When Ge2LaMnPd (space group I-4m2) ((110) in-plane biaxial strain of +1%) is calculated with HSE06 (remark: without LO-TO splitting), the highest phonon wavenumber at q = 0 (without LO–TO splitting) is 222 1/cm.
We ran DD-r2SCANH with spin-orbit coupling on Cl6Cu2Ga2Hg3S2 (space group P-1) and found that its E_g^dir − E_g (DD-r2SCANH) is 0.00 eV.
When Au6CuZn2 (space group P4_2/mnm) is calculated with r2SCAN, the volume-normalized absorption cross section of a small nanosphere in water (400–700 nm) is 28 μm²/μm³ and the volume-normalized absorption cross section of a small nanosphere in water (700–1350 nm) is 1.2 μm²/μm³.
We ran r2SCAN on MgMnS4V (space group Imm2) (calculated at 300 K) and found that its median mean free path of heat carriers is 56 nm, its median group velocity of heat-carrying phonons is 3.2 km/s and its κ-weighted median phonon relaxation time is 15 ps.